Computed values

- Ag2 Bi1 La1 O2 Se2 (space group P4mm): r2SCAN (remark: signs depend on the cell's orientation) second harmonic generation (SHG) coefficient d31 112 pm/V, second harmonic generation (SHG) coefficient d33 -17.5 pm/V
- tolovkite (IrSbS) (space group P2_13): r2SCAN (remark: signs depend on the cell's orientation) second harmonic generation (SHG) coefficient d14 -15.9 pm/V
- Ca1 O6 Y2 Zr1 (space group R3): r2SCAN (remark: signs depend on the cell's orientation) second harmonic generation (SHG) coefficient d11 0.93 pm/V, second harmonic generation (SHG) coefficient d31 0.33 pm/V, second harmonic generation (SHG) coefficient d22 -0.26 pm/V, second harmonic generation (SHG) coefficient d33 0.17 pm/V
- strontium closo-dodecaborate (SrB12H12) (space group P31c): r2SCAN (remark: signs depend on the cell's orientation) second harmonic generation (SHG) coefficient d33 3.51 pm/V, second harmonic generation (SHG) coefficient d31 -1.72 pm/V, second harmonic generation (SHG) coefficient d11 0.10 pm/V
- Cd1 S2 Zn1 (space group Pmn2_1): r2SCAN (remark: signs depend on the cell's orientation) second harmonic generation (SHG) coefficient d33 -12.8 pm/V, second harmonic generation (SHG) coefficient d32 5.48 pm/V, second harmonic generation (SHG) coefficient d31 5.44 pm/V
- LiBrO4·3H2O (space group P63mc): r2SCAN (remark: signs depend on the cell's orientation) second harmonic generation (SHG) coefficient d31 -0.83 pm/V, second harmonic generation (SHG) coefficient d33 0.26 pm/V
- Hf1 O7 Si2 Sn1 (space group C2): r2SCAN (remark: signs depend on the cell's orientation) second harmonic generation (SHG) coefficient d22 3.91 pm/V, second harmonic generation (SHG) coefficient d14 -1.07 pm/V, second harmonic generation (SHG) coefficient d23 1.05 pm/V, second harmonic generation (SHG) coefficient d16 -0.38 pm/V
- Be1 Cd1 S2 (space group Pna2_1): r2SCAN (remark: signs depend on the cell's orientation) second harmonic generation (SHG) coefficient d33 -11.7 pm/V, second harmonic generation (SHG) coefficient d32 5.89 pm/V, second harmonic generation (SHG) coefficient d31 2.95 pm/V
- Cu3 S2 Se2 Ta1 (space group Cmm2): r2SCAN (remark: signs depend on the cell's orientation) second harmonic generation (SHG) coefficient d31 9.24 pm/V, second harmonic generation (SHG) coefficient d32 -6.79 pm/V, second harmonic generation (SHG) coefficient d33 -5.99 pm/V
- Ca1 Hf1 O6 Y2 (space group R3): r2SCAN (remark: signs depend on the cell's orientation) second harmonic generation (SHG) coefficient d11 0.66 pm/V, second harmonic generation (SHG) coefficient d31 0.50 pm/V, second harmonic generation (SHG) coefficient d33 -0.21 pm/V, second harmonic generation (SHG) coefficient d22 0.00 pm/V
- ZnAl2Se4 (space group I-4): r2SCAN (remark: signs depend on the cell's orientation) second harmonic generation (SHG) coefficient d14 14.6 pm/V, second harmonic generation (SHG) coefficient d31 -1.52 pm/V
- InGaN2 (space group Pmc21): r2SCAN (remark: signs depend on the cell's orientation) second harmonic generation (SHG) coefficient d31 -10.9 pm/V, second harmonic generation (SHG) coefficient d33 -1.87 pm/V, second harmonic generation (SHG) coefficient d32 0.91 pm/V